DFT results

cubic Am4As3P in #221 | DFT (PBEsol) (remark: another spin order may be lower) | net moment per formula unit 24.00 μB
inverse perovskite AlCSc3 | r2SCAN meta-GGA | total magnetic moment 0.00 μB per formula unit
tetragonal NiVY in #129 | r2SCAN meta-GGA | total moment μ_tot 0.00 μB per formula unit
orthorhombic BaSe4Ta2 in #44 | r2SCAN meta-GGA | net moment per formula unit 0.00 μB
cubic N3ScZr3 in #221 | r2SCAN meta-GGA (remark: the magnetic order is undecided) | net magnetic moment 0.62 μB/formula unit
tetragonal Ag2CeLaSb4 in #99 | r2SCAN+rVV10 | net magnetic moment 0.77 μB per formula unit
YCuH2 in P-6m2 | r2SCAN meta-GGA | magnetic moment 0.00 μB/formula unit
triclinic As2CdGeRb in #2 | r2SCAN meta-GGA | total magnetic moment 0.00 μB/formula unit